{"formula": "In4SnBi", "sg": "Pmmn", "xc": "r2SCAN meta-GGA", "V_zz(Sn) [×10²¹ V/m²]": 3.51, "EFG asymmetry parameter η at the Sn site": 0.52, "V_zz(Bi) [×10²¹ V/m²]": -17.4, "EFG asymmetry parameter η at the Bi site": 0.62, "magnitude of C_Q(Bi) [MHz]": 178, "highest ν_NQR(Bi) [MHz]": 28.7}